## Zr$_6$C$_3$O$_2$ (space group C2/m)
DFT-PBEsol results
Debye temperature from elastic wave velocities: 576.3 K

## ordered BiSbS$_{1.5}$Se$_{1.5}$ (space group R3m)
TM results
effective mass of electrons: 0.21 m_e

## Y$_6$Bi$_3$SbTe$_2$ (space group C2/m)
r2SCAN+rVV10 results
volume-normalised absorption cross-section of a small spherical particle in water over 400–700 nm: 11 μm²/μm³
volume-normalised absorption cross-section of a small spherical particle in water over 700–1350 nm: 9.1 μm²/μm³

## CuZn$_2$AlTe$_4$ (space group I$\bar{4}$2m)
HISS results
band gap calculated with HISS: 2.60 eV
calculated HISS minimum direct gap minus fundamental gap: 0.00 eV

## BaCa$_2$RuO$_5$ (space group Immm)
DFT (r2SCAN) results
elastic modulus c$_{11}$: 307 GPa
elastic modulus c$_{12}$: 47.4 GPa
elastic modulus c$_{13}$: 78.5 GPa
elastic modulus c$_{22}$: 242 GPa
elastic modulus c$_{23}$: 71.3 GPa
elastic modulus c$_{33}$: 250 GPa

## C$_{17}$H$_{38}$N$_4$O$_3$ (space group P1)
r2SCAN+rVV10 results
Pugh's ratio B/G: 2.12
v$_l$: 3.44 km s⁻¹
shear-wave speed c$_s$: 1.85 km s⁻¹
Debye-averaged speed of sound: 2.06 km s⁻¹
Debye temperature: 310 K
theoretical minimum κ$_L$: 1.0 W/(m·K)

## MoS2 on phosphorene
r2SCAN+rVV10 with HSE06 band edges results
remark: this method failed a lab check: barrier for holes
valence band offset (phosphorene relative to MoS$_2$): 0.821 eV

## barium hexafluorogermanate (space group R$\bar{3}$m), fluorine interstitial (F$_{\mathrm{i}}$)
r2SCAN with HSE06 band edges results
donor level (+1/0) above E$_v$: 1.27 eV
donor level (+1/0) below E$_c$: 7.29 eV
acceptor level (0/-1) above E$_v$: 3.34 eV
acceptor level (0/-1) below E$_c$: 5.23 eV

## SnO$_2$ (100) grown on FeSi (100)
r2SCAN+rVV10 with HSE06 band edges results
valence band offset (SnO$_2$ relative to FeSi): -2.22 eV
conduction band offset (SnO$_2$ relative to FeSi): -0.82 eV

## Ba2CaBi2 (space group Cmc21)
r2SCAN+rVV10 results
density: 5.61 g/cm^3
energy relative to the most stable decomposition products: 1 meV/atom
E$_{coh}$: 3.51 eV atom⁻¹

## Sr6YMnB6O18 (space group P-1, #2), V_Sr^{0}, site 2i at 0.27 0.65 0.16, Sr-rich
r2SCAN+U results
defect formation energy: 7.82 eV

## LuBr$_2$Cl (space group C2/m)
r2SCAN+rVV10 results
number of electrons in occupied 5d states per Lu atom: 1.8
number of electrons in occupied 4f states per Lu atom: 14
band center ε_4f − E$_{VBM}$ of occupied Lu states: -3.33 eV
number of electrons in occupied 4p states per Br atom: 5.3
band center ε_4p − E$_{VBM}$ of occupied Br states: -1.36 eV
number of electrons in occupied 3p states per Cl atom: 5.4

## Hf2NiCu3AlGa (space group P3m1), at 5 GPa
DFT (LDA) results
electronic DOS in a window of about ±0.4 eV centered on the Fermi energy: 0.421 states/eV per atom

## manganese hydrazinium sulfate (space group P$\bar{1}$)
r2SCAN+U+rVV10 results
number of electrons in occupied 3d states per Mn atom: 5.2
band center ε_3d − E$_{VBM}$ of occupied Mn states: -2.29 eV
number of electrons in occupied 2p states per N atom: 3.8
band center ε_2p − E$_{VBM}$ of occupied N states: -7.47 eV
number of electrons in occupied 1s states per H atom: 0.4
band center ε_1s − E$_{VBM}$ of occupied H states: -8.27 eV

## Cs(NH$_3$)NH$_2$ (space group Pnma)
r2SCAN shifted to the HSE06 gap results
refractive index n along [100] at λ = 589 nm: 1.63
refractive index along the b axis at 589 nm: 1.70
RI at 589 nm (along c): 1.63

## Co$_2$ZnAl$_3$ (space group P4/mmm)
DFT (r2SCAN) results
elastic modulus c$_{11}$: 227 GPa
elastic modulus c$_{12}$: 105 GPa
elastic modulus c$_{13}$: 106 GPa
elastic modulus c$_{33}$: 186 GPa
elastic modulus c$_{44}$: 115 GPa
elastic modulus c$_{66}$: 107 GPa

## Cu$_2$HfSe$_3$ (space group C2/m), hafnium interstitial (Hf$_{\mathrm{i}}$)
r2SCAN with HSE06 band edges results
number of unpaired spins in charge state +4: 0.00
number of unpaired spins in charge state +3: 1

## ordered HfSe$_{1.5}$S$_{0.5}$ (space group P$\bar{3}$m1), T = 300 K
r2SCAN+rVV10 results
cutoff frequency for 50% of the phonon heat transport in 100 nm grains: 50 cm-1
cutoff frequency for 90% of the phonon heat transport in 100 nm grains: 105 cm-1

## Mg$_4$Ag$_3$Ga$_4$ (space group C2/m)
DFT (r2SCAN) results
density of states at the Fermi energy: 0.29 per eV per atom

## Lu$_2$PoO$_2$ (space group I4/mmm)
DFT (r2SCAN) results
E above hull: 0.0 meV/atom
E$_{coh}$: 6.34 eV atom⁻¹
density: 10.48 g/cm^3
formation energy per atom including spin-orbit coupling: -2.990 eV atom⁻¹

## Ge (100)/BaSrTi$_2$O$_6$ (110) [perovskite (100)]
r2SCAN+rVV10 results
work of separation per unit area: 0.98 J/m2
shortest film–substrate distance: 1.99 Å
interfacial dipole: 0.45 eV

## BaBi$_2$O$_4$ (space group R$\bar{3}$m)
SevenNet-0+D3(BJ) (machine-learned potential) results
formation energy: -1.74 eV atom⁻¹

## RaB$_2$C$_2$ (space group I4/mcm)
hybrid DFT (HSE06) results
calculated direct band gap: 0.90 eV
calculated E$_g$ (with SOC): 0.39 eV
calculated min. direct gap (incl. SOC): 0.65 eV

## ScPdCuAu (space group I$\bar{4}$m2)
DFT (r2SCAN) results
elastic modulus c$_{11}$: 185 GPa
elastic modulus c$_{12}$: 139 GPa
elastic modulus c$_{13}$: 113 GPa
elastic modulus c$_{33}$: 207 GPa
elastic modulus c$_{44}$: 67.2 GPa
elastic modulus c$_{66}$: 94.9 GPa